Task: estimate the r²SCAN result for cubic Co₂ZnS₄ (Fd3̄m).
Answer: highest phonon frequency 419 cm-1, mean phonon frequency 275 cm-1, Debye temperature of the mean phonon frequency 528 K, widest phonon gap 0 cm-1, zero point energy 51.1 meV/atom and isochoric specific heat at 298 K 0.479 J/(g K)

Q: What does r²SCAN give for beta-MoB₂ (R3̄m)?
A: The highest phonon frequency is 935 cm-1, the mean phonon frequency is 494 cm-1, the Debye temperature of the mean phonon frequency is 947 K, the widest phonon gap is 92 cm-1, the zero point energy is 91.8 meV/atom and the isochoric specific heat at 298 K is 0.404 J/(g K).
Measurements on MoB2 (phase not stated) find a Debye temperature of 534 K (calorimetric, low temperature, acoustic modes only convention, low-temperature heat capacity).

Task: estimate the r²SCAN+rVV10 result for monoclinic Ba₂P₇I (P2₁/m).
Answer: highest phonon frequency 474 cm-1, mean phonon frequency 220 cm-1, Debye temperature of the mean phonon frequency 421 K, widest phonon gap 64 cm-1, zero point energy 40.8 meV/atom and isochoric specific heat at 298 K 0.356 J/(g K)

Task: estimate the r²SCAN result for monoclinic CuAgGeSe₃ (Cc) (remark: may be too low, without LO-TO splitting).
Answer: highest phonon frequency 289 cm-1

Task: estimate the r²SCAN+rVV10 result for Rb2NaPaTe4 (P2/m).
Answer: highest phonon frequency 189 cm-1, highest longitudinal phonon frequency at gamma 189 cm-1, mean phonon frequency 91 cm-1, Debye temperature of the mean phonon frequency 175 K, widest phonon gap 0 cm-1 and zero point energy 17.0 meV/atom

Q: What does r²SCAN give for cubic Cr₂₃C₆ (Fm3̄m)?
A: The highest phonon frequency is 599 cm-1, the mean phonon frequency is 302 cm-1, the Debye temperature of the mean phonon frequency is 580 K, the widest phonon gap is 79 cm-1, the zero point energy is 56.2 meV/atom and the isochoric specific heat at 298 K is 0.471 J/(g K).

Task: estimate the r²SCAN result for ZB GaAs.
Answer: highest phonon frequency 287 cm-1, highest longitudinal phonon frequency at gamma 287 cm-1, mean phonon frequency 182 cm-1, Debye temperature of the mean phonon frequency 349 K, widest phonon gap 0 cm-1 and zero point energy 33.8 meV/atom
Experimentally, it has a zone-centre LO phonon of 8.7 THz (n-type, approximate) and a Debye temperature of 344 K (zincblende, 300 K).

Q: What does r²SCAN+rVV10 give for 2H-CrSe₂ (remark: may be too low, without LO-TO splitting)?
A: The highest phonon frequency is 337 cm-1.